| compound | space group | case | theory | result | experiment |
|---|---|---|---|---|---|
| rhombohedral sodium bismuth fluoride | R3̄m | - | DFT (PBE) | theoretical density 5.40 g/cm^3; decomposition energy ΔE_d (compound minus competing phases) 46 meV atom⁻¹; E_coh 3.89 eV per atom | - |
| trigonal CsAgCl₂ | P3₁21 | - | DFT (r2SCAN) | theoretical density 3.54 g/cm^3; decomposition energy ΔE_d (compound minus competing phases) 34 meV atom⁻¹; E_coh 2.98 eV per atom | - |
| trigonal MgAs₂O₆ | P3̄1m | - | DFT (PBE) | theoretical density 4.79 g/cm^3; E_coh 4.48 eV per atom | - |
| orthorhombic SrGa₂Si | Cmcm | - | r²SCAN+rVV10 | theoretical density 4.93 g/cm^3; decomposition energy ΔE_d (compound minus competing phases) 23 meV atom⁻¹; E_coh 3.68 eV per atom; density of states at the Fermi level 0.23 per eV per atom | - |
| Cs2CuBeF6 | P21/m | - | DFT (r2SCAN) | theoretical density 3.58 g/cm^3; decomposition energy ΔE_d (compound minus competing phases) 76 meV atom⁻¹; E_coh 4.23 eV per atom | - |
| trigonal cesium hexafluoroplatinate(IV) | P3̄m1 | - | r²SCAN+rVV10 | theoretical density 5.92 g/cm^3; E_coh 3.89 eV per atom | - |
| tetragonal Ti₆PdCd₂ | I4/mmm | ISPIN = 1 | DFT (r2SCAN) | theoretical density 6.54 g/cm^3; E_coh 3.99 eV per atom; density of states at the Fermi level 0.891 per eV per atom | - |
| monoclinic CsSeO₃ | Cc | - | r²SCAN+rVV10 | theoretical density 4.04 g/cm^3; E_coh 3.73 eV per atom | - |
| NaCl-type lutetium monosulfide | - | - | DFT (PBE) | theoretical density 8.81 g/cm^3; decomposition energy ΔE_d (compound minus competing phases) -99 meV atom⁻¹; E_coh 5.43 eV per atom; density of states at the Fermi level 0.43 per eV per atom | - |
| RbMgAs | P213 | - | DFT (r2SCAN) | theoretical density 3.26 g/cm^3; decomposition energy ΔE_d (compound minus competing phases) 169 meV atom⁻¹; E_coh 2.44 eV per atom | - |
| orthorhombic ZrSe₂S | Pnma | - | DFT (r2SCAN) | theoretical density 4.94 g/cm^3; decomposition energy ΔE_d (compound minus competing phases) -13 meV atom⁻¹; E_coh 4.74 eV per atom | - |
| tetragonal NaBa₂LaTe₄ | I4̄2d | ISPIN = 1 | r²SCAN+rVV10 | theoretical density 5.36 g/cm^3; E_coh 4.17 eV per atom | - |
| orthorhombic NaBeH₃ | Pnma | - | DFT (r2SCAN) | theoretical density 1.14 g/cm^3; E_coh 2.63 eV per atom | - |
| Mn₂VO₄ spinel | - | - | DFT (r2SCAN) | theoretical density 4.80 g/cm^3; decomposition energy ΔE_d (compound minus competing phases) 63 meV atom⁻¹; E_coh 5.43 eV per atom; density of states at the Fermi level 0.33 per eV per atom | - |
| orthorhombic ScB₃C | Pbam | - | DFT (r2SCAN) | theoretical density 3.04 g/cm^3; decomposition energy ΔE_d (compound minus competing phases) 291 meV atom⁻¹; E_coh 6.33 eV per atom; density of states at the Fermi level 0.27 per eV per atom | - |
| LiScGe2O6 | C2/c | - | DFT (r2SCAN) | theoretical density 4.12 g/cm^3; decomposition energy ΔE_d (compound minus competing phases) 8 meV atom⁻¹; E_coh 5.47 eV per atom | - |
| Li | Im-3m | -4.5% biaxial strain in the (001) plane | DFT (PBEsol) | theoretical density 0.565 g/cm^3; average nearest-neighbour interatomic distance 2.995 angstrom; smallest first-neighbour distance of lithium 2.995 angstrom; maximum distance from Li to its first-shell neighbors 2.995 angstrom; lattice strain Δd/d_0 of the (001) planes 10.37 % | unstrained Li (Im-3m): density = 0.534 g/cm³ (specific gravity) |
| orthorhombic Mg₂NiFeO₄ | Imma | - | r²SCAN+U | theoretical density 4.96 g/cm^3; decomposition energy ΔE_d (compound minus competing phases) 47 meV atom⁻¹ | - |
| trigonal Si₆B₂As₄O₂₁ | P3 | - | r²SCAN+rVV10 | theoretical density 3.01 g/cm^3; decomposition energy ΔE_d (compound minus competing phases) 55 meV atom⁻¹; E_coh 5.84 eV per atom | - |
| hexagonal Zr₅NiBi₃ | P6₃/mcm | - | r²SCAN+rVV10 | theoretical density 9.77 g/cm^3; decomposition energy ΔE_d (compound minus competing phases) -49 meV atom⁻¹; E_coh 5.26 eV per atom; density of states at the Fermi level 0.69 per eV per atom | - |
| monoclinic Ca₇Mg₅Te₄O₂₄ | P2 | - | DFT (r2SCAN) | theoretical density 4.66 g/cm^3; decomposition energy ΔE_d (compound minus competing phases) 26 meV atom⁻¹; E_coh 5.01 eV per atom | - |
| cubic LiMnNiGe | F4̄3m | - | DFT (PBE) | theoretical density 6.42 g/cm^3; decomposition energy ΔE_d (compound minus competing phases) 32 meV atom⁻¹; E_coh 3.74 eV per atom; density of states at the Fermi level 0.18 per eV per atom | - |
| orthorhombic NaRhGeO₄ | Pmmn | - | DFT (r2SCAN) | theoretical density 5.11 g/cm^3; E_coh 4.68 eV per atom | - |
| monoclinic rhenium oxytrichloride | P2₁/c | - | r²SCAN+rVV10 | theoretical density 4.63 g/cm^3; decomposition energy ΔE_d (compound minus competing phases) 110 meV atom⁻¹; E_coh 3.99 eV per atom | - |